First-principles data

MgNiRuSi [F-43m, no. 216]
functional: r²SCAN
plasma frequency: 4.76 eV
Fermi velocity v_F (rms): 5.07 ×10⁵ m/s
ρλ: 13.3 ×10⁻¹⁶ Ω m²

Ac2O3 [Pbcn]
functional: r²SCAN
shear modulus: 40 GPa
Young's modulus: 108 GPa

Sr5CaZn6 [Cmmm, no. 65]
functional: r²SCAN
unscreened plasma energy of the conduction electrons: 4.48 eV
minimum unscreened plasma energy over polarizations: 4.27 eV
position of the lowest plasmon resonance: 9.47 eV
quasi-static Q_LSPR (−ε_1/ε_2) at 633 nm: 0.54
solar absorptance at zero transmittance: 31 %
visible light transmission (VLT) through a 10 nm film: 38 %

ZrMnB4 [Pbam, no. 55]
functional: r²SCAN
plasma frequency: 1.90 eV
Fermi velocity v_F (rms): 2.29 ×10⁵ m/s
ρλ: 33.5 ×10⁻¹⁶ Ω m²
min. plasma freq.: 1.81 eV
ħω_p (max): 2.01 eV
product of bulk resistivity and mean free path (ρ_0λ) along the optimal axis: 32.0 ×10⁻¹⁶ Ω m²